Computed values

vdW-DF-C09 gives Ni5Ag3 (Cmmm) a net magnetic moment per f.u. of 2.11 μB. r2SCAN predicts that In2VZr3C2 (P3m1, #156) has a total spin moment of 0.00 μB per formula unit. PBEsol predicts that Zn2CoIr (P4/mmm, #123) (remark: doubtful: it relaxed to a cell whose proportions differ from the given one's by over 8%; another spin order may be lower) has a total spin moment of 0.93 μB/formula unit. r2SCAN gives WNb2 (Cmme, #67) a net magnetic moment of 0.00 μB per formula unit. MS2 gives Au2Zr (I4/mmm, #139) a net magnetic moment of 0.19 μB per formula unit. r2SCAN+U predicts that CuVF4 (P21/c) (remark: the magnetic order is undecided) has a net magnetic moment of 2.00 μB/formula unit. r2SCAN+rVV10 predicts that PuK3Rb2Cl8 (C2/m, #12) (remark: the magnetic order is undecided) has a magnetic moment per formula unit of 5.00 μB. PBEsol predicts that ZnEuGe (P63/mmc, #194) has a total spin moment of 6.99 μB per formula unit. r2SCAN+rVV10 gives vacancy-ordered double perovskite rubidium hexachloropalladate(IV) (Fm-3m, #225) a total magnetic moment of 0.00 μB per formula unit. r2SCAN gives BaThSc2Si2 (P4/nmm) a total magnetic moment per formula unit of 0.54 μB. PBEsol predicts that Ta2O3N (Pn-3m, #224) has a net moment per formula unit of 0.87 μB. HISS gives neptunium(III) fluoride (P63/m, #176) (remark: another spin order may be lower) a total spin moment of 4.0 μB per formula unit. r2SCAN+rVV10 gives CrCs2F6 (I4/mmm, #139) (remark: the magnetic order is undecided) a total spin moment per formula unit of 2.00 μB. r2SCAN gives VMg3O4 (P2/c, #13) a total magnetic moment per formula unit of 0.00 μB. r2SCAN+U predicts that MgCrVP2O8F2 (P-1, #2) has a total magnetic moment of 0.00 μB per formula unit. r2SCAN+rVV10 gives TcIn7Ag8Te8Se8 (C2, #5) a magnetic moment of 0.00 μB/formula unit. r2SCAN predicts that Mn3Ge (Pm-3n) has a magnetic moment of 0.00 μB/formula unit. r2SCAN+rVV10 gives Mo6SrTe6 (P-6, #174) a magnetic moment of 0.00 μB per formula unit. r2SCAN+rVV10 predicts that cinnabar-type HgSe (P3221) has a total magnetic moment of 0.00 μB per formula unit. r2SCAN+rVV10 gives diarsenic tritelluride (P21/c, #14) a magnetic moment of 0.00 μB/formula unit. HSE06 predicts that molybdenum(III) chloride (C2/m, #12) has a total spin moment per formula unit of 0.00 μB. r2SCAN+rVV10 gives Cu6AgCa7O12Cl4 (P1, #1) a magnetic moment of 0.66 μB per formula unit. r2SCAN predicts that Ni3H4 (Pm-3m) has a magnetic moment of 0.00 μB per formula unit. r2SCAN gives Ru3AgCo3 (I4mm, #107) (remark: another spin order may be lower) a total spin moment of 6.30 μB/formula unit.